Simulation summary

According to r²SCAN+rVV10, Ba6Te3SeI2 (space group C2/m) has an electrons per atom (filled shells, Se 4p) of 5.4, a band centre from the Fermi level (filled shells, Se 4p) of -3.73 eV, an electrons per atom (filled shells, I 5p) of 5.7 and a band centre from the Fermi level (filled shells, I 5p) of -5.65 eV.